Simulation summary

RhSCl [F-43m] | DFT-r2SCAN | unit-cell volume: 1013 Å³ | number of atoms in the cell: 48
K2Mg2SbBi [P4mm] | PBE+D3(BJ) | unit-cell volume: 190.2 Å³ | number of atoms in the cell: 6
Ba6Te3SeS2 [C2/m] | r²SCAN+rVV10 | cell volume V: 916.6 Å³ | number of atoms in the cell: 24
Ag3SF [R3] | DFT-r2SCAN | cell volume V (hexagonal axes, Z = 3): 289.3 Å³ | volume per atom: 19.29 Å³
W2Nb2Se3Te5 [P3m1] | rev-vdW-DF2 | cell volume V: 291.0 Å³ | number of atoms in the cell: 12 | volume per atom: 24.25 Å³
Pt3Rh2 [I4/mmm] | DFT-r2SCAN | cell volume V (Z = 2): 147.2 Å³ | volume per atom: 14.72 Å³
rutile SnO2 [P4_2/mnm] | DFT-PBEsol | conventional cell volume: 73.28 Å³ | number of atoms in the cell: 6 | volume per atom: 12.21 Å³
InKTe2 [I4/mcm] | DFT-r2SCAN | volume of the conventional unit cell (16 atoms): 563.9 Å³